Calculated properties

With G0W0 from r2SCAN, we obtain for cubic ZrPdSn (F-43m) (start: r²SCAN) a lowest direct bandgap relative to the fundamental bandgap (one-shot GW from r2SCAN) of 0.78 eV.